FeO6Y3 [Cmc2_1, No. 36] was studied in r2SCAN+U, where its vibrational entropy (50 K) equals 9 J/(mol K), its vibrational entropy (100 K) equals 43 J/(mol K), its vibrational entropy (200 K) equals 125 J/(mol K), its vibrational entropy (298 K) equals 196 J/(mol K), its vibrational entropy (600 K) equals 349 J/(mol K) and its vibrational entropy (1000 K) equals 471 J/(mol K).
Within r2SCAN, Ba6Pd2Zn [P-31m, No. 162] is found to have an energy above hull of 43 meV/atom, a cohesive energy of 2.75 eV/atom, a states at Fermi level of 0.49 per eV per atom, an unenhanced Sommerfeld coefficient of 10.44 mJ/(mol K²) and a density of 4.27 g/cm³.